Simulation summary

Task: estimate the r2SCAN result for Sr2BeSi2O7 [#113].
Answer: principal component of the electric field gradient at the strontium site 5.06 ×10²¹ V/m², quadrupole asymmetry parameter for strontium 0.97, unsigned quadrupole coupling constant (QCC) of Sr 37.3 MHz, highest Sr NQR frequency 5.72 MHz, principal component of the electric field gradient at the beryllium site 0.24 ×10²¹ V/m² and quadrupole asymmetry parameter for beryllium 0.00

Task: estimate the r2SCAN result for Ca12Zn6Al [#204].
Answer: principal component of the electric field gradient at the calcium site 1.42 ×10²¹ V/m², quadrupole asymmetry parameter for calcium 0.04, unsigned quadrupole coupling constant (QCC) of Ca 1.40 MHz, highest Ca NQR frequency 0.300 MHz, principal component of the electric field gradient at the zinc site 3.98 ×10²¹ V/m² and quadrupole asymmetry parameter for zinc 0.86

Q: What does r2SCAN give for Mn2Ni3Pt3 [#47]?
A: The principal component of the electric field gradient at the manganese site is 1.12 ×10²¹ V/m², the quadrupole asymmetry parameter for manganese is 0.90, the unsigned quadrupole coupling constant (QCC) of Mn is 8.94 MHz and the highest Mn NQR frequency is 2.40 MHz.

Q: What does r2SCAN give for HfTa3B4 [Pmm2]?
A: The principal component of the electric field gradient at the hafnium site is -5.72 ×10²¹ V/m², the quadrupole asymmetry parameter for hafnium is 0.21, the unsigned quadrupole coupling constant (QCC) of Hf is 466 MHz and the highest Hf NQR frequency is 99.4 MHz.

Task: estimate the r2SCAN result for Y2Pd6B [#166].
Answer: principal component of the electric field gradient at the yttrium site -1.48 ×10²¹ V/m², quadrupole asymmetry parameter for yttrium 0.00, principal component of the electric field gradient at the palladium site -7.60 ×10²¹ V/m², quadrupole asymmetry parameter for palladium 0.74, unsigned quadrupole coupling constant (QCC) of Pd 121 MHz and highest Pd NQR frequency 33.5 MHz

Q: What does r2SCAN+rVV10 give for BaAu2SnSe4 [#20]?
A: The principal component of the electric field gradient at the barium site is 4.33 ×10²¹ V/m², the quadrupole asymmetry parameter for barium is 0.26, the unsigned quadrupole coupling constant (QCC) of Ba is 24.7 MHz, the highest Ba NQR frequency is 12.5 MHz, the principal component of the electric field gradient at the tin site is -1.32 ×10²¹ V/m² and the quadrupole asymmetry parameter for tin is 0.98.

Task: estimate the r2SCAN+rVV10 result for C12H24INaO6 [#148].
Answer: principal component of the electric field gradient at the sodium site 0.26 ×10²¹ V/m², quadrupole asymmetry parameter for sodium 0.00, unsigned quadrupole coupling constant (QCC) of Na 0.654 MHz, highest Na NQR frequency 0.327 MHz, principal component of the electric field gradient at the oxygen site -18.8 ×10²¹ V/m² and quadrupole asymmetry parameter for oxygen 0.83

Q: What does r2SCAN+U give for Li4FeP6O18 [#1]?
A: The principal component of the electric field gradient at the iron site is 15.4 ×10²¹ V/m² and the quadrupole asymmetry parameter for iron is 0.57.

Task: estimate the r2SCAN result for Na2CrTi2Se6 [#2].
Answer: principal component of the electric field gradient at the sodium site -0.39 ×10²¹ V/m², quadrupole asymmetry parameter for sodium 0.44, unsigned quadrupole coupling constant (QCC) of Na 0.979 MHz, highest Na NQR frequency 0.505 MHz, principal component of the electric field gradient at the chromium site 1.81 ×10²¹ V/m² and quadrupole asymmetry parameter for chromium 0.65

Q: What does r2SCAN+rVV10 give for C10H8HgI2N2S2 [#15]?
A: The principal component of the electric field gradient at the nitrogen site is -6.75 ×10²¹ V/m², the unsigned quadrupole coupling constant (QCC) of N is 3.33 MHz, the highest N NQR frequency is 2.64 MHz, the principal component of the electric field gradient at the sulfur site is -24.9 ×10²¹ V/m² and the quadrupole asymmetry parameter for sulfur is 0.79.

Task: estimate the r2SCAN result for Mg3PtIn3 [#194].
Answer: principal component of the electric field gradient at the magnesium site 1.91 ×10²¹ V/m², quadrupole asymmetry parameter for magnesium 0.40, unsigned quadrupole coupling constant (QCC) of Mg 9.21 MHz, highest Mg NQR frequency 2.68 MHz and principal component of the electric field gradient at the indium site 3.31 ×10²¹ V/m²

Task: estimate the r2SCAN result for RhTa3S6 [#182].
Answer: principal component of the electric field gradient at the rhodium site -0.41 ×10²¹ V/m², quadrupole asymmetry parameter for rhodium 0.00, principal component of the electric field gradient at the sulfur site 6.62 ×10²¹ V/m², quadrupole asymmetry parameter for sulfur 0.23, unsigned quadrupole coupling constant (QCC) of S 11.1 MHz and highest S NQR frequency 5.60 MHz

Task: estimate the r2SCAN result for Ba2MgSn6 [P-3m1].
Answer: principal component of the electric field gradient at the barium site -2.05 ×10²¹ V/m², quadrupole asymmetry parameter for barium 0.00, unsigned quadrupole coupling constant (QCC) of Ba 11.7 MHz, highest Ba NQR frequency 5.84 MHz, principal component of the electric field gradient at the magnesium site -0.79 ×10²¹ V/m² and quadrupole asymmetry parameter for magnesium 0.00

Task: estimate the r2SCAN result for La4AuGe [Pnma].
Answer: principal component of the electric field gradient at the germanium site 2.56 ×10²¹ V/m², quadrupole asymmetry parameter for germanium 0.40, unsigned quadrupole coupling constant (QCC) of Ge 12.1 MHz and highest Ge NQR frequency 2.00 MHz

Task: estimate the r2SCAN result for Sc2Ir6C [#225].
Answer: principal component of the electric field gradient at the scandium site 0.00 ×10²¹ V/m² and principal component of the electric field gradient at the carbon site 0.00 ×10²¹ V/m²

Task: estimate the r2SCAN result for Ca2Ir2AlSn3 [Cm].
Answer: principal component of the electric field gradient at the aluminum site 3.80 ×10²¹ V/m², quadrupole asymmetry parameter for aluminum 0.06, unsigned quadrupole coupling constant (QCC) of Al 13.5 MHz and highest Al NQR frequency 4.04 MHz

Task: estimate the r2SCAN result for Mn4Pt15Al [P4/mmm].
Answer: principal component of the electric field gradient at the aluminum site -0.19 ×10²¹ V/m², quadrupole asymmetry parameter for aluminum 0.00, unsigned quadrupole coupling constant (QCC) of Al 0.672 MHz and highest Al NQR frequency 0.202 MHz

Task: estimate the r2SCAN result for La4Sn2Sb [I-42d].
Answer: principal component of the electric field gradient at the antimony site 8.24 ×10²¹ V/m², quadrupole asymmetry parameter for antimony 0.00, unsigned quadrupole coupling constant (QCC) of Sb 108 MHz and highest Sb NQR frequency 32.5 MHz

Q: What does r2SCAN+U give for CrV3(PO4)6 [#146]?
A: The principal component of the electric field gradient at the chromium site is 0.116 ×10²¹ V/m², the quadrupole asymmetry parameter for chromium is 0.00, the unsigned quadrupole coupling constant (QCC) of Cr is 0.421 MHz and the highest Cr NQR frequency is 0.210 MHz.

Q: What does r2SCAN give for HfFeCo2 [#166]?
A: The principal component of the electric field gradient at the cobalt site is 5.15 ×10²¹ V/m², the quadrupole asymmetry parameter for cobalt is 0.66, the unsigned quadrupole coupling constant (QCC) of Co is 52.3 MHz and the highest Co NQR frequency is 10.7 MHz.

Task: estimate the r2SCAN+U+rVV10 result for Rb2LiVBr6 [#12].
Answer: principal component of the electric field gradient at the rubidium site 1.59 ×10²¹ V/m², quadrupole asymmetry parameter for rubidium 0.15, unsigned quadrupole coupling constant (QCC) of Rb 5.12 MHz, highest Rb NQR frequency 2.57 MHz, principal component of the electric field gradient at the lithium site 0.025 ×10²¹ V/m² and quadrupole asymmetry parameter for lithium 0.07

Task: estimate the r2SCAN result for Cu10Al3 [#176].
Answer: principal component of the electric field gradient at the aluminum site -0.18 ×10²¹ V/m², quadrupole asymmetry parameter for aluminum 0.81, unsigned quadrupole coupling constant (QCC) of Al 0.640 MHz and highest Al NQR frequency 0.175 MHz

Q: What does r2SCAN give for AgSiF5 [#15]?
A: The principal component of the electric field gradient at the silver site is 4.46 ×10²¹ V/m², the quadrupole asymmetry parameter for silver is 0.91, the principal component of the electric field gradient at the silicon site is 6.45 ×10²¹ V/m² and the quadrupole asymmetry parameter for silicon is 0.14.

Q: What does r2SCAN+U give for K2Co(NO2)2Cl2 [#2]?
A: The principal component of the electric field gradient at the potassium site is 1.26 ×10²¹ V/m², the quadrupole asymmetry parameter for potassium is 0.44, the unsigned quadrupole coupling constant (QCC) of K is 1.83 MHz, the highest K NQR frequency is 0.944 MHz, the principal component of the electric field gradient at the cobalt site is 10.1 ×10²¹ V/m² and the quadrupole asymmetry parameter for cobalt is 0.94.